Simulation summary

- La3Ni2P2N3 (space group I4/mmm): r²SCAN hull distance 0.0 meV per atom, cohesive energy per atom 5.58 eV per atom, electronic density of states at the Fermi level N(E_F) 0.35 per eV per atom, Sommerfeld constant without mass enhancement 8.1 mJ/(mol K²), D_calc 6.85 g/cc
- Ca₃Al₂ intermetallic (space group C2/c): r²SCAN hull distance 18 meV per atom, cohesive energy per atom 2.91 eV per atom, electronic density of states at the Fermi level N(E_F) 0.56 per eV per atom, Sommerfeld constant without mass enhancement 6.60 mJ/(mol K²), D_calc 1.99 g/cc; vs experiment: Ca3Al2 (amorphous): Sommerfeld coefficient = 1.97 ×10⁻⁴ k_B/K per atom (low-temperature specific heat), density = 1.96 g/cm³ (metallic glass)
- ordered In₀.₂₅Ga₀.₇₅N (space group Cm): GGA-PBEsol coefficient of linear expansion at 300 K averaged over the three principal axes 3.949 ppm/°C, Grüneisen parameter at 300 K 0.815, isobaric heat capacity C_p at T = 300 K 36.86 J/(mol K), entropy at 298.15 K 36.66 J/(mol K)
- ruthenium iridium silicide (RuIr₂Si₂) (space group P3̄m1), (0001)-oriented surface, 10.2-Å-thick slab: PBEsol+DMFT coefficient of the T-linear term in the electronic heat capacity 7.615 mJ/(mol K²)